Simulation summary

calcium iron tin oxide Ca3Fe5Sn3O16 in Pm / r²SCAN+U / E_hull 65 meV atom⁻¹ / DOS at the Fermi level 0.06 per eV per atom / unrenormalized Sommerfeld coefficient γ0 3.5 mJ/(mol K²) / mass per unit volume 5.36 g cm⁻³ / spin-orbit-corrected formation energy per atom -2.113 eV atom⁻¹
VWFe in P4/nmm / PBEsol+DMFT / electronic specific-heat coefficient γ 41.16 mJ/(mol K²)
Cr-Co compound CrCo3 in I4/mmm / PBEsol+DMFT / electronic specific-heat coefficient γ 27.116 mJ/(mol K²)
Sc2HfTiP4 in P2/m / r²SCAN / E_hull 44 meV atom⁻¹ / cohesive energy of the solid 5.59 eV atom⁻¹ / DOS at the Fermi level 0.47 per eV per atom / unrenormalized Sommerfeld coefficient γ0 8.80 mJ/(mol K²) / mass per unit volume 5.18 g cm⁻³ / spin-orbit-corrected formation energy per atom -1.508 eV atom⁻¹
La4Ag3Au in Pmm2 / r²SCAN / E_hull 9 meV atom⁻¹ / cohesive energy of the solid 3.89 eV atom⁻¹ / DOS at the Fermi level 0.70 per eV per atom / unrenormalized Sommerfeld coefficient γ0 13.20 mJ/(mol K²) / mass per unit volume 7.84 g cm⁻³ / spin-orbit-corrected formation energy per atom -0.427 eV atom⁻¹
La-Au-Al-Sn compound La2Au4Al3Sn in P-4m2 / r²SCAN / E_hull 19 meV atom⁻¹ / cohesive energy of the solid 4.34 eV atom⁻¹ / DOS at the Fermi level 0.49 per eV per atom / unrenormalized Sommerfeld coefficient γ0 11.6 mJ/(mol K²) / mass per unit volume 9.72 g cm⁻³ / spin-orbit-corrected formation energy per atom -0.811 eV atom⁻¹
cobalt aluminum silicide CoAl2Si2 in C2/m / PBEsol+DMFT at 600 K with a fixed double counting / magnetic-ion contribution to the states at the poorer edge of the DMFT gap (0 if there is no gap or a wide band sets it) 0.00 % / electronic heat capacity coefficient by DMFT 3.5 mJ/(mol K²)
strontium iridium platinum germanide SrIrPtGe2 in P4/nmm / r²SCAN / E_hull 0.0 meV atom⁻¹ / cohesive energy of the solid 5.26 eV atom⁻¹ / DOS at the Fermi level 0.37 per eV per atom / unrenormalized Sommerfeld coefficient γ0 4.40 mJ/(mol K²) / mass per unit volume 10.76 g cm⁻³ / spin-orbit-corrected formation energy per atom -0.770 eV atom⁻¹
yttrium gold sulfide YAu3S3 in P2/c / PET-MAD, harmonic, on a structure that the potential relaxed and DFT didn't / upper-to-lower edge frequency ratio of the lowest phonon band gap (machine-learning potential, 1 if no gap) 1.07 / EZP (ML potential) 31.4 meV atom⁻¹ / MLIP vibrational entropy S_vib at 298 K 279.3 J/(mol K)
Sr2InAlO5 in Cmc21 / r²SCAN / vibrational entropy at 50 K 13.5 J/(mol K) / vibrational entropy at 100 K 49.5 J/(mol K) / vibrational entropy at 200 K 126.9 J/(mol K) / vibrational entropy at 298 K 191.7 J/(mol K) / vibrational entropy at 600 K 329.4 J/(mol K) / vibrational entropy at 1000 K 440.1 J/(mol K)
Y-Co-Ga compound YCo2Ga in R-3m / r²SCAN / E_hull 147 meV atom⁻¹ / cohesive energy of the solid 4.34 eV atom⁻¹ / DOS at the Fermi level 0.50 per eV per atom / unrenormalized Sommerfeld coefficient γ0 4.72 mJ/(mol K²) / mass per unit volume 6.37 g cm⁻³
Zr2FeCoNi2GaAl in Pmm2 / PBEsol+DMFT / electronic specific-heat coefficient γ 25.688 mJ/(mol K²)